Simulation summary

* Sr2PbSb2 (Cmc21): v2-sregTM (remark: doubtful) electron effective mass m* 0.42 m_e
* Cs3(B12H12)At (R-3m): r2SCAN shifted to the HSE06 gap with spin–orbit coupling threshold energy for direct absorption of 1 per micrometer 4.52 eV, calculated absorption onset relative to the band gap 0.09 eV, threshold energy for direct absorption of 10 per micrometer 5.39 eV, absorption coefficient at 589 nm from direct transitions 0.00 per μm, maximum theoretical PV efficiency for a 0.5-micrometer-thick absorber (direct absorption only) 0.0 %